First-principles data

MgFe(CO₃)₂ (space group P1̄) by r²SCAN+U -> Mg a-axis RMS displacement at 298 K 0.077 Å, root-mean-square displacement of magnesium atoms along b at 298 K 0.076 Å, Mg c-axis RMS displacement at 298 K 0.080 Å, Fe a-axis RMS displacement at 298 K 0.074 Å, root-mean-square displacement of iron atoms along b at 298 K 0.074 Å, Fe c-axis RMS displacement at 298 K 0.079 Å
In₃AsS₃ (space group P2₁/m) by DFT (r2SCAN) -> lowest zone-centre optic mode frequency (negative when imaginary) 31.47 cm^-1
KRu₂P₂ (space group I4/mmm) by DFT (r2SCAN) -> volumetric mass density 4.98 g/cm3, formation energy with respect to competing phases -82 meV atom⁻¹, atomisation energy per atom 4.78 eV/atom, electronic density of states at the Fermi level N(EF) 0.43 per eV per atom
Zn₂SnO₄ (space group P4₁22), Sb_{Sn}, growth conditions most conducive to defect formation by r²SCAN with HSE06 band edges (remark: further charges may be stable) -> defect formation energy at the valence band maximum (q = +1) -2.91 eV